DFT (PBEsol) run on Sc2Cu2GeSiSb2 (space group P-4m2) finished: unit-cell volume = 141.8 Å³, number of atoms in the cell = 8
DFT (PBEsol) run on C3 Sb1 Ti4 (space group No. 12) finished: unit-cell volume (Z = 2) = 196.5 Å³, volume per atom = 12.28 Å³
hybrid DFT (HSE06) run on Bi1 Li1 Mg1 Ni1 (space group No. 216) finished: unit-cell volume = 266.9 Å³, number of atoms in the cell = 16
r2SCAN+U run on 12R-BaFeO₃ finished: unit-cell volume (hexagonal axes, 60 atoms) = 784.8 Å³, volume per atom = 13.08 Å³